DFT results

Calculations on YScAl₃Si₂ (space group Cm) with DFT (r2SCAN) yield a mean Bader effective charge QB of Y of 1.46 e, a mean Bader effective charge QB of Sc of 1.44 e, a mean Bader effective charge QB of Al of 0.34 e and a mean Bader effective charge QB of Si of -1.95 e. With r2SCAN+rVV10, we obtain for Fr3RbSe2 (space group P-4m2) a mean Bader effective charge QB of Fr of 0.73 e, a mean Bader effective charge QB of Rb of 0.78 e and a mean Bader effective charge QB of Se of -1.48 e. Calculations on La₃Zn₂Si₂ (space group C2/m) with DFT (r2SCAN) yield a mean Bader effective charge QB of La of 1.26 e, a mean Bader effective charge QB of Zn of -0.65 e and a mean Bader effective charge QB of Si of -1.24 e. Calculations on NdAuIn (space group P6̄2m) with DFT (r2SCAN) yield a mean Bader effective charge QB of Nd of 1.55 e, a mean Bader effective charge QB of Au of -1.52 e and a mean Bader effective charge QB of In of -0.03 e. With DFT (r2SCAN), we obtain for ScZr2P2 (space group P4/mbm) a mean Bader effective charge QB of Sc of 1.31 e, a mean Bader effective charge QB of Zr of 1.20 e and a mean Bader effective charge QB of P of -1.85 e. Calculations on Sr₁₀Si₆F (space group I4̄2m) with DFT (r2SCAN) yield a mean Bader effective charge QB of Sr of 1.30 e, a mean Bader effective charge QB of Si of -2.02 e and a mean Bader effective charge QB of F of -0.91 e. Calculations on Rh₃Zn₂Si₂ (space group R3̄m) with DFT (r2SCAN) yield a mean Bader effective charge QB of Rh of -0.86 e, a mean Bader effective charge QB of Zn of 0.43 e and a mean Bader effective charge QB of Si of 0.87 e. With r2SCAN+rVV10, we obtain for Cs₄SbBr (space group C2/c) a mean Bader effective charge QB of Cs of 0.68 e, a mean Bader effective charge QB of Sb of -1.89 e and a mean Bader effective charge QB of Br of -0.84 e. Calculations on La₃Hf (space group I4/mmm) with DFT (r2SCAN) yield a mean Bader effective charge QB of La of 0.34 e and a mean Bader effective charge QB of Hf of -1.01 e. With DFT (r2SCAN), we obtain for Ba₃Mg₂Al₇ (space group R3̄m) a mean Bader effective charge QB of Ba of 1.02 e, a mean Bader effective charge QB of Mg of 1.36 e and a mean Bader effective charge QB of Al of -0.83 e. Calculations on SrCuAu₄Al₂ (space group R3̄m) with DFT (r2SCAN) yield a mean Bader effective charge QB of Sr of 1.45 e, a mean Bader effective charge QB of Cu of 0.32 e, a mean Bader effective charge QB of Au of -1.32 e and a mean Bader effective charge QB of Al of 1.76 e. With r2SCAN+rVV10, we obtain for BaSrMgP₂ (space group Cmc2₁) a mean Bader effective charge QB of Ba of 1.26 e, a mean Bader effective charge QB of Sr of 1.43 e, a mean Bader effective charge QB of Mg of 1.57 e and a mean Bader effective charge QB of P of -2.13 e. With DFT (r2SCAN), we obtain for Ir₃PdAl₄ (space group P4/mmm) a mean Bader effective charge QB of Ir of -2.49 e, a mean Bader effective charge QB of Pd of -1.42 e and a mean Bader effective charge QB of Al of 2.22 e. Calculations on C₁₁H₁₄N₂OS (space group P1̄) with r2SCAN+rVV10 yield a mean Bader effective charge QB of C of 0.22 e, a mean Bader effective charge QB of H of 0.11 e, a mean Bader effective charge QB of O of -1.23 e, a mean Bader effective charge QB of N of -1.33 e and a mean Bader effective charge QB of S of -0.05 e. Calculations on Y3CoC4 (space group P-1) with DFT (r2SCAN) yield a mean Bader effective charge QB of Y of 1.70 e, a mean Bader effective charge QB of Co of -0.39 e and a mean Bader effective charge QB of C of -1.18 e. With DFT (r2SCAN), we obtain for Rh₄AgGa₅ (space group P4/mmm) a mean Bader effective charge QB of Rh of -0.66 e, a mean Bader effective charge QB of Ag of -0.21 e and a mean Bader effective charge QB of Ga of 0.57 e.